BLi3N2 in #136, hole carriers | HSE06 with spin–orbit coupling | thermopower at 600 K for a doping level of 1e+18 cm⁻³: 742 μV/K | thermopower at 600 K for a doping level of 1e+19 cm⁻³: 544 μV/K | thermopower at 600 K for a doping level of 1e+20 cm⁻³: 346 μV/K | thermopower at 600 K for a doping level of 1e+21 cm⁻³: 150 μV/K
tetragonal F6InKRb2, conduction electrons | HSE06 with spin–orbit coupling | thermopower at 600 K for a doping level of 1e+18 cm⁻³: -508 μV/K | thermopower at 600 K for a doping level of 1e+19 cm⁻³: -312 μV/K | thermopower at 600 K for a doping level of 1e+20 cm⁻³: -134 μV/K
BaCuS3Sc in #63, conduction electrons | HSE06 with spin–orbit coupling | thermopower at 600 K for a doping level of 1e+18 cm⁻³: -535 μV/K | thermopower at 600 K for a doping level of 1e+19 cm⁻³: -339 μV/K | thermopower at 600 K for a doping level of 1e+20 cm⁻³: -157 μV/K | thermopower at 600 K for a doping level of 1e+21 cm⁻³: -45 μV/K
BaHI in #129, conduction electrons | HSE06 with spin–orbit coupling | thermopower at 600 K for a doping level of 1e+18 cm⁻³: -492 μV/K | thermopower at 600 K for a doping level of 1e+19 cm⁻³: -296 μV/K | thermopower at 600 K for a doping level of 1e+20 cm⁻³: -123 μV/K